Crystal; Space group; Method; Result; experiment
Bi₄(P₂S₆)₃; P2₁/c; r²SCAN shifted to the HSE06 gap + SOC; "refractive index n (λ → ∞) 2.80; clamped-ion dielectric permittivity ε(∞) 7.82; n(589 nm) 3.24; long-wavelength birefringence 0.197; birefringence (λ = 589 nm) 0.312; direct absorption onset at α = 1 μm⁻¹ 2.18 eV"; -
Ge₂Br₃F; C2/m; r²SCAN+rVV10 shifted to the HSE06 gap; "refractive index n (λ → ∞) 2.12; clamped-ion dielectric permittivity ε(∞) 4.50; n(589 nm) 2.23; long-wavelength birefringence 0.316; birefringence (λ = 589 nm) 0.389; Abbe coefficient 13"; -
K₂Be₃SiAs₄; C222; r²SCAN shifted to the HSE06 gap; "refractive index n (λ → ∞) 2.73; clamped-ion dielectric permittivity ε(∞) 7.47; n(589 nm) 2.93; long-wavelength birefringence 0.243; birefringence (λ = 589 nm) 0.246; direct absorption onset at α = 1 μm⁻¹ 1.60 eV"; -
Ag₃TaSe₂S₂; Cmm2; r²SCAN+rVV10 shifted to the HSE06 gap; "refractive index n (λ → ∞) 2.35; clamped-ion dielectric permittivity ε(∞) 5.53; n(589 nm) 2.52; long-wavelength birefringence 0.014; birefringence (λ = 589 nm) 0.023; Abbe coefficient 9.6"; -
Ca₃P₆O₆N₈; P-3; r²SCAN shifted to the HSE06 gap; "refractive index n (λ → ∞) 1.87; clamped-ion dielectric permittivity ε(∞) 3.49; n(589 nm) 1.89; long-wavelength birefringence 0.004; birefringence (λ = 589 nm) 0.006; Abbe coefficient 53"; -
CoPt3O6; Cmmm; r²SCAN+U shifted to the HSE06 gap; "refractive index n (λ → ∞) 3.03; clamped-ion dielectric permittivity ε(∞) 9.19; n(589 nm) 2.95; long-wavelength birefringence 0.467; birefringence (λ = 589 nm) 0.472; direct absorption onset at α = 1 μm⁻¹ 1.50 eV"; -
BaY₂PtO₅; P4/mbm; r²SCAN shifted to the HSE06 gap; "refractive index n (λ → ∞) 2.19; clamped-ion dielectric permittivity ε(∞) 4.79; n(589 nm) 2.25; long-wavelength birefringence 0.050; birefringence (λ = 589 nm) 0.060; Abbe coefficient 28"; -
Mg(ClO₄)₂·4H₂O; C2/m; r²SCAN+rVV10 shifted to the HSE06 gap; "refractive index n (λ → ∞) 1.51; clamped-ion dielectric permittivity ε(∞) 2.28; n(589 nm) 1.52; long-wavelength birefringence 0.037; birefringence (λ = 589 nm) 0.038; Abbe coefficient 81"; -
Ba2NiFe10Sn2O22; P-3m1; r²SCAN+U shifted to the HSE06 gap; "refractive index n (λ → ∞) 2.14; clamped-ion dielectric permittivity ε(∞) 4.58; n(589 nm) 2.23; long-wavelength birefringence 0.075; birefringence (λ = 589 nm) 0.086; direct absorption onset at α = 1 μm⁻¹ 3.32 eV"; -
SrTe; P6₃/mmc; r²SCAN shifted to the HSE06 gap + SOC; "refractive index n (λ → ∞) 2.31; clamped-ion dielectric permittivity ε(∞) 5.33; n(589 nm) 2.48; long-wavelength birefringence 0.033; birefringence (λ = 589 nm) 0.030; direct absorption onset at α = 1 μm⁻¹ 2.90 eV"; SrTe (Fm-3m): refractive index 2.367 (at 656 nm)
BaY₂Mo₄O₁₆; C2/c; r²SCAN shifted to the HSE06 gap; "refractive index n (λ → ∞) 2.08; clamped-ion dielectric permittivity ε(∞) 4.31; n(589 nm) 2.13; long-wavelength birefringence 0.023; birefringence (λ = 589 nm) 0.025; Abbe coefficient 28"; -
AgPb(BF₄)F₂; P1; r²SCAN+rVV10 shifted to the HSE06 gap; "refractive index n (λ → ∞) 1.59; clamped-ion dielectric permittivity ε(∞) 2.52; n(589 nm) 1.61; long-wavelength birefringence 0.032; birefringence (λ = 589 nm) 0.036; Abbe coefficient 48"; -
SrMg₂BiSb; P3m1; r²SCAN+rVV10 shifted to the HSE06 gap; "refractive index n (λ → ∞) 3.11; clamped-ion dielectric permittivity ε(∞) 9.65; n(589 nm) 3.89; long-wavelength birefringence 0.030; birefringence (λ = 589 nm) 0.060; direct absorption onset at α = 1 μm⁻¹ 1.70 eV"; -
AcCdIO₆; P312; r²SCAN shifted to the HSE06 gap; "refractive index n (λ → ∞) 1.86; clamped-ion dielectric permittivity ε(∞) 3.45; n(589 nm) 1.89; long-wavelength birefringence 0.028; birefringence (λ = 589 nm) 0.029; Abbe coefficient 42"; -
NASICON-type Li₃Fe₂(PO₄)₃; -; r²SCAN+U shifted to the HSE06 gap; "refractive index n (λ → ∞) 1.72; clamped-ion dielectric permittivity ε(∞) 2.97; n(589 nm) 1.76; long-wavelength birefringence 0.003; birefringence (λ = 589 nm) 0.003; Abbe coefficient 22"; -
C₂₄H₂₄CoN₆O₄; P-1; r²SCAN+rVV10 shifted to the HSE06 gap; "refractive index n (λ → ∞) 1.73; clamped-ion dielectric permittivity ε(∞) 2.99; n(589 nm) 1.76; long-wavelength birefringence 0.221; birefringence (λ = 589 nm) 0.237; Abbe coefficient 35"; -
MgMnN₂; R-3m; r²SCAN shifted to the HSE06 gap; "refractive index n (λ → ∞) 3.16; clamped-ion dielectric permittivity ε(∞) 10.0; n(589 nm) 3.83; long-wavelength birefringence 0.544; birefringence (λ = 589 nm) 1.107; direct absorption onset at α = 1 μm⁻¹ 2.13 eV"; -
K₂NaAsO₄; P2₁/m; r²SCAN shifted to the HSE06 gap; "refractive index n (λ → ∞) 1.58; clamped-ion dielectric permittivity ε(∞) 2.50; n(589 nm) 1.60; long-wavelength birefringence 0.019; birefringence (λ = 589 nm) 0.020; Abbe coefficient 54"; -
AuC3NH5Cl; P21/m; r²SCAN+rVV10 shifted to the HSE06 gap; "refractive index n (λ → ∞) 1.85; clamped-ion dielectric permittivity ε(∞) 3.42; n(589 nm) 1.90; long-wavelength birefringence 0.372; birefringence (λ = 589 nm) 0.402; Abbe coefficient 25"; -
NaBi(CO₃)₂; C2/c; r²SCAN shifted to the HSE06 gap; "refractive index n (λ → ∞) 1.83; clamped-ion dielectric permittivity ε(∞) 3.34; n(589 nm) 1.86; long-wavelength birefringence 0.233; birefringence (λ = 589 nm) 0.251; Abbe coefficient 32"; -
C₁₆H₁₈Cu₃N₂O₁₈P₄; P-1; r²SCAN+rVV10 shifted to the HSE06 gap; "refractive index n (λ → ∞) 1.69; clamped-ion dielectric permittivity ε(∞) 2.87; n(589 nm) 1.72; long-wavelength birefringence 0.254; birefringence (λ = 589 nm) 0.286; Abbe coefficient 34"; -
Na₅OsO₆; C2/m; r²SCAN shifted to the HSE06 gap; "refractive index n (λ → ∞) 2.47; clamped-ion dielectric permittivity ε(∞) 6.09; long-wavelength birefringence 0.610; birefringence (λ = 589 nm) 2.078; direct absorption onset at α = 1 μm⁻¹ 1.49 eV; calculated absorption threshold measured from the band-gap energy 0.07 eV"; -
K₃Dy₂TmO₆; C2/m; r²SCAN shifted to the HSE06 gap; "refractive index n (λ → ∞) 1.80; clamped-ion dielectric permittivity ε(∞) 3.25; n(589 nm) 1.83; long-wavelength birefringence 0.070; birefringence (λ = 589 nm) 0.075; Abbe coefficient 43"; -
K₂CuCoCl₆; P-1; r²SCAN+U shifted to the HSE06 gap; "refractive index n (λ → ∞) 1.91; clamped-ion dielectric permittivity ε(∞) 3.64; n(589 nm) 2.07; long-wavelength birefringence 0.192; birefringence (λ = 589 nm) 0.347; direct absorption onset at α = 1 μm⁻¹ 2.50 eV"; -